Simulation summary

## Ga2Ca4Si5 in No. 10
r²SCAN results
principal EFG component V_zz at the Ga site: 6.21 ×10²¹ V/m²
electric field gradient asymmetry η at the gallium nucleus: 0.68
magnitude of the Ga quadrupole coupling constant: 25.7 MHz
max. NQR freq. (Ga): 13.8 MHz